{"formula": "SrLaAl3O7", "sg": "Cmm2, #35", "case": "holes", "xc": "r2SCAN with spin–orbit coupling", "remark": "The holes are so heavy that they may hop rather than move in bands, which the calculation assumes", "thermoelectric power at 600 K and a carrier density of 1e+18 cm⁻³ [μV/K]": 801, "thermoelectric power at 600 K and a carrier density of 1e+19 cm⁻³ [μV/K]": 602, "thermoelectric power at 600 K and a carrier density of 1e+20 cm⁻³ [μV/K]": 404, "thermoelectric power at 600 K and a carrier density of 1e+21 cm⁻³ [μV/K]": 208}
{"formula": "Sb2S3(100) (Pnma) with a BaO(100) (Fm-3m) overlayer", "xc": "r2SCAN+rVV10 with HSE06 band edges", "valence band discontinuity ΔEv (positive if higher in the film) [eV]": 1.01, "conduction band discontinuity ΔEc (positive if higher in the film) [eV]": 2.45}
{"formula": "K2LiNpS4", "sg": "P2/m, #10", "xc": "r2SCAN shifted to the HSE06 gap", "RI (long-wavelength limit)": 2.34, "electronic part of the relative permittivity (εel)": 5.46, "n at 589 nm": 3.34, "static electronic birefringence": 0.390, "Δn at 589 nm": 1.943, "photon energy hν at the 1 per micron onset of direct absorption [eV]": 1.90}
{"formula": "KLuPo2", "sg": "R-3m, #166", "xc": "r2SCAN+rVV10", "E_above_hull [meV per atom]": 0.0, "crystal binding energy relative to isolated atoms [eV atom⁻¹]": 3.88, "theoretical density [g/cm^3]": 7.26, "spin-orbit-corrected formation energy per atom [eV atom⁻¹]": -1.178}
{"formula": "Cu2Zn3(AsO4)4", "sg": "P1, #1", "xc": "r2SCAN shifted to the HSE06 gap", "refractive index for 589 nm light polarised at an angle of 20° to the b-axis": 1.92, "refractive index at 589 nm for light polarized almost perpendicular to the bc plane": 2.44, "RI at 589 nm (30° from the c axis)": 3.18}
{"formula": "FeNi2B", "sg": "Pnma", "xc": "r²SCAN", "magnetization [T]": 1.01, "spin polarization ratio at the Fermi level [%]": -39}
{"formula": "BaTa2O6", "sg": "Pmma, #51", "xc": "r²SCAN", "electron effective mass along b [m0]": 0.31, "effective electron mass in the c direction [m0]": 0.81, "me* along a [m0]": 31}
{"formula": "MgZnCoF6", "sg": "P-31c, #163", "case": "calculated at 300 K", "xc": "r2SCAN+U", "force from third-order IFCs as % of that from second-order IFCs at classical thermal displacements": 21, "100 × τ_4ph⁻¹/τ_total⁻¹ for heat-carrying modes": 6, "percentage of κ_lat carried by phonon coherences": 9}
{"formula": "Mo2Se3S", "sg": "P-6m2", "case": "Se vacancy, site 2g at 0 0 0.31, in the growth that favours it most", "xc": "r2SCAN+rVV10 with HSE06 band edges", "remark": "further charges may be stable", "formation energy at the VBM for charge state 0 [eV]": 1.77}
{"formula": "CaO2", "sg": "C2/c", "case": "at 300 K", "xc": "r²SCAN", "Λ_median of heat-carrying phonons [nm]": 14, "v_median of heat-carrying phonons [km/s]": 3.7, "median relaxation time of heat-carrying phonons [ps]": 3.6}
{"formula": "CsCeAuTe3", "sg": "Cmcm, #63", "xc": "r2SCAN+rVV10", "mean Bader atomic volume of cesium [Å3]": 37.9, "mean Bader atomic volume of cerium [Å3]": 20.8, "mean Bader atomic volume of gold [Å3]": 26.6, "mean Bader atomic volume of tellurium [Å3]": 42.3}
{"formula": "La6SiAs2S3", "sg": "C2/m, #12", "xc": "r2SCAN+rVV10", "electronic density of states at the Fermi level N(EF) [per eV per atom]": 0.32}
{"formula": "Ba4Ir", "sg": "Cmmm, #65", "xc": "r2SCAN+rVV10", "E_above_hull [meV per atom]": 8, "crystal binding energy relative to isolated atoms [eV atom⁻¹]": 3.47, "theoretical density [g/cm^3]": 4.80, "spin-orbit-corrected formation energy per atom [eV atom⁻¹]": -0.147}
{"formula": "Ti3TaGa2C2", "sg": "P3m1, #156", "xc": "r²SCAN", "mean Bader atomic volume of titanium [Å3]": 9.6, "mean Bader atomic volume of tantalum [Å3]": 13.9, "mean Bader atomic volume of gallium [Å3]": 21.0, "mean Bader atomic volume of carbon [Å3]": 12.5}
{"formula": "BaNdCo2O5", "sg": "P4/mmm", "xc": "r2SCAN+U", "remark": "4f moments left out", "d ln M/d ln V": 0.43}
{"formula": "Pd2CuAu3", "sg": "Cmmm", "xc": "r²SCAN", "Drude plasma frequency [eV]": 6.05, "rms Fermi velocity ⟨v_F²⟩^(1/2) [×10⁵ m/s]": 7.50, "bulk resistivity × electron mean free path [×10⁻¹⁶ Ω m²]": 11.0, "minimum plasma frequency [eV]": 5.48, "plasma frequency along the direction where it is highest [eV]": 6.41, "figure of merit ρλ along the optimal transport axis [×10⁻¹⁶ Ω m²]": 10.0}